Calculated properties

According to DFT (r2SCAN), Fe2AuAl in P4mm, no. 99 has a N(E_F) of 0.34 per eV per atom.

At the DFT (r2SCAN) level, Mg4Pt3 in R-3m, no. 166 shows a N(E_F) of 0.30 per eV per atom.

According to DFT (r2SCAN), SrPdO2 in Cmme, no. 67 has a N(E_F) of 0.38 per eV per atom.

According to DFT (r2SCAN), Ti3Al5 in I4/mmm has a N(E_F) of 0.53 per eV per atom.

At the DFT (r2SCAN) level, Pt2Cu9Au in P4/mmm shows a N(E_F) of 0.26 per eV per atom.

According to DFT (r2SCAN), Sc2MgZrN in P4/mmm, no. 123 has a N(E_F) of 0.41 per eV per atom.

At the DFT (r2SCAN) level, In5Sn6 in C2/m, no. 12 shows a N(E_F) of 0.42 per eV per atom.

At the DFT (r2SCAN) level, FeGe3 in P-1 shows a N(E_F) of 0.24 per eV per atom.

According to DFT (r2SCAN), Nb6V2W in P-1 has a N(E_F) of 0.94 per eV per atom.

According to DFT (r2SCAN), BaNi2Ge2 in C2/m, no. 12 has a N(E_F) of 0.37 per eV per atom.

According to DFT (r2SCAN), Cu5Au2Zn in I4/mmm has a N(E_F) of 0.28 per eV per atom.

At the DFT (r2SCAN) level, Ni3CuBe2 in P4/mmm shows a N(E_F) of 0.32 per eV per atom.